First-principles data

* Ba2InPaO6 (Fm-3m): r²SCAN unit cell volume (40 atoms) 644.4 Å³, volume per atom 16.11 Å³
* ZrTiSe4 (P2/m, no. 10): LDA unit cell volume 131.1 Å³, number of formula units Z 1
* In2Ga2BN5 (R3m): GGA-PBEsol unit cell volume (hexagonal axes) 356.1 Å³, number of atoms in the cell 30
* Ta2VIr3Rh3Zn3 (Imm2, no. 44): vdW-DF2 unit cell volume 377.7 Å³, number of formula units Z 2, volume per atom 15.74 Å³
* Sr2Zn3Al5 (P-4m2, no. 115): PET-OMAD-S (machine-learned potential) unit cell volume (Z = 1) 205.2 Å³
* La2NiPt6Ge (C2/m, no. 12): r²SCAN unit cell volume 398.6 Å³, number of atoms in the cell 20
* SnRuSe (Pmn21, no. 31): r²SCAN unit cell volume (Z = 2) 117.6 Å³
* HfPtCuIn (F-43m): HSE unit cell volume (Z = 4) 270.8 Å³
* Sr2MgCdAs2Te (R3m): r2SCAN+rVV10 unit cell volume (hexagonal axes, 21 atoms) 594.3 Å³
* Ta5Ga2As (I4/mcm): r2SCAN+rVV10 unit cell volume 522.6 Å³, number of atoms in the cell 32
* KAgPtCl6 (R3): r2SCAN+rVV10 unit cell volume (hexagonal axes, Z = 3) 637.2 Å³, volume per atom 23.60 Å³
* AuInO2F2 (P2/m): optB86b-vdW unit cell volume 88.50 Å³, number of atoms in the cell 6